Calculated properties

1. trigonal Co$_{2}$Cu (P-3m1, No. 164): MEAM (force field) cell volume V 34.17 Å³, number of atoms in the cell 3
2. triclinic CaY$_{15}$In$_{15}$SiO$_{48}$ (P1, No. 1): r2SCAN meta-GGA unit-cell volume (Z = 1) 1019 Å³, volume per atom 12.74 Å³
3. Na2CdCl4 (Cmmm): DFT (PBEsol) unit cell volume (14 atoms) 347.2 Å³
4. tetragonal Sc$_{2}$FeAg (P4/mmm, No. 123): r2SCAN meta-GGA conventional cell volume (Z = 1) 72.48 Å³
5. trigonal ZnSiCS (P3m1, No. 156): DFT-LDA unit cell volume (4 atoms) 53.89 Å³
6. tetragonal TiCoSb (P4/nmm, No. 129): DFT-LDA conventional cell volume 93.38 Å³, number of atoms in the cell 6
7. W2IrCo (P4/mmm): PET-OMat-S (machine-learned potential) volume of the unit cell (Z = 1) 56.83 Å³, volume per atom 14.21 Å³
8. tetragonal MnCo$_{3}$Ga$_{4}$ (P4/mmm, No. 123): SCAN+rVV10 unit cell volume 95.76 Å³, number of atoms in the cell 8